Simulation summary

R-3 MgTiO3(0001) on R-3c TeO3(0001) by r²SCAN+rVV10 → work of separation per unit area 2.96 J m-2, minimum atom–atom distance between film and substrate 1.87 angstrom, interface dipole barrier -2.90 eV
Sr6Ga2RuO12 (#12) by r²SCAN → valence-band hole effective mass at an angle of 4° to the reciprocal axis a* 14 m_e, hole mass along the b-axis 16 m_e, mh* (4° from c) 19 m_e
SiC (#156), +1% uniaxial strain along [1-100] by r²SCAN → hole eff. mass (directional harmonic avg.) 0.635 m_e, median energy of optical transitions 7.954 eV, strain energy Es 1.567 meV per atom, uniaxial stress (tension positive) 4.940 GPa; vs lab value: unstrained SiC (phase not stated): hole mass = 1 m_e
AcPuO5H (#15) by r²SCAN → separation of the two highest valence bands in the VBM spin channel 0.02 eV
K2(BF4)F2 (#8) by r²SCAN → ΔE_hull 41 meV per atom, atomization energy per atom 4.27 eV per atom, density ρ 2.57 g cm⁻³
TlAc4I5 (#12) by r²SCAN+rVV10 → Tl 6s orbital occupancy per atom 1.2, occupied Tl 6s band centre relative to EF -6.77 eV, Tl 6p orbital occupancy per atom 2.4, occupied Tl 6p band centre relative to EF -1.32 eV, Ac 6d orbital occupancy per atom 2.1, Ac 5f orbital occupancy per atom 0.3
ZnCoF5 (#15) by r²SCAN+U → separation of the two highest valence bands in the VBM spin channel 0.00 eV
Ba4Ge2SeS7 (P1) by GGA-PBEsol → VRH shear modulus G 16.05 GPa, Young's modulus (Voigt–Reuss–Hill average) 41.14 GPa, Poisson's ratio (Hill) 0.282, polycrystalline longitudinal elastic wave velocity vl 3.475 km/s, isotropic aggregate VS 1.915 km/s